Calculated properties

Task: estimate the r²SCAN+U result for langasite-type TaFe3Sr3Si2O14.
Answer: elastic tensor component C11 133 GPa, elastic tensor component C12 73.3 GPa, elastic tensor component C13 72.8 GPa, elastic tensor component C33 194 GPa, elastic tensor component C44 42.9 GPa and elastic tensor component C14 -7.9 GPa

Task: estimate the DFT (PBEsol) result for AgCu4Y (F-43m, no. 216).
Answer: lowest ω_opt(Γ) (< 0 if imaginary) 111.0 cm^-1, λ 0.286 and mean free path of electrons at 300 K 7.458 nm

Q: What does r2SCAN meta-GGA give for the Ta_Zr-Mg_Zr associate in m-zirconium(IV) oxide?
A: The metastable (0/-) level relative to the valence band maximum is 0.20 eV.

Task: estimate the r²SCAN+rVV10 result for skutterudite Ir2Sn3S3.
Answer: magnetization M 0.00 μB/atom

Task: estimate the r2SCAN meta-GGA result for ZnSc3N (R-3c, no. 167).
Answer: average volume per atom 16.7 A^3/atom

Q: What does DFT (PBEsol) give for Ca3MnN3 (Cmcm) (remark: not the ground state)?
A: The a is 8.280 angstrom, the b-axis lattice constant is 10.11 angstrom, the unit cell dimension c is 4.975 angstrom, the density ρ is 3.464 g/cm3 and the avg. NN distance r_NN is 2.027 angstrom.

Q: What does r2SCAN meta-GGA give for GaV6Ti (F4132, no. 210)?
A: The shear modulus is 50 GPa and the Young's modulus is 131 GPa.

Task: estimate the PBEsol + SOC result for L12 Rh3Ta.
Answer: λ_e-ph 0.23, relative contribution of the three lowest phonon branches to λ 16 %, superconducting transition temperature 0.00 K, T_c (anisotropic) 0.00 K, renormalized Sommerfeld coefficient γ_0(1 + λ_ep) 5.7 mJ/(K² mol of formula units) and spin-summed density of states at the Fermi energy 0.49 per eV per atom

Q: What does r2SCAN meta-GGA give for Sr2MgAg2 (C2/m)?
A: The elastic tensor component C11 is 32.0 GPa, the elastic tensor component C12 is 30.2 GPa, the elastic tensor component C13 is 22.6 GPa, the elastic tensor component C22 is 47.7 GPa, the elastic tensor component C23 is 23.5 GPa and the elastic tensor component C33 is 49.7 GPa.

Task: estimate the r²SCAN + SOC result for CdS6I2 (C2/m, no. 12).
Answer: VB spin splitting 0.00 meV, coefficient α of the SOC-induced valence-band spin splitting 0.00 eV Å, conduction band spin-splitting energy 0.00 meV and spin-splitting strength α in the conduction band 0.00 eV Å

Task: estimate the r2SCAN meta-GGA result for Ni8Co2V (C2/m, no. 12).
Answer: magnetic polarization J 0.70 T and DOS spin polarization at E_F -47 %

Task: estimate the r2SCAN meta-GGA result for Mo5B2P (I4/mcm, no. 140).
Answer: ρλ along the worst axis 9.84 ×10⁻¹⁶ Ω m²

Q: What does r²SCAN+rVV10 shifted to the HSE06 gap give for MnGa2Te3S (P1)?
A: The principal index of refraction at λ = 589 nm with vibration direction 50° from c is 3.02, the real part of the refractive index at 589 nm with the electric field 46° off the b axis is 3.15 and the principal index of refraction at λ = 589 nm with vibration direction 48° from c is 3.21.

Task: estimate the r2SCAN meta-GGA result for NiYCa (Cmcm, no. 63).
Answer: bare plasma frequency ω_pl 3.21 eV, √⟨v_F²⟩ 3.87 ×10⁵ m/s, ρ_0λ product 19.6 ×10⁻¹⁶ Ω m², minimum plasma frequency 2.64 eV, ħω_p (max) 3.67 eV and ρ_0λ along the best axis 16.6 ×10⁻¹⁶ Ω m²

Q: What does G₀W₀@r²SCAN give for HgCd4S5 (R3m)?
A: The computed fundamental band gap from G₀W₀ is 1.63 eV.

Q: What does r2SCAN meta-GGA give for Ba5Ge3 (P4/ncc, no. 130)?
A: The magnetization M is 0.00 μB/atom.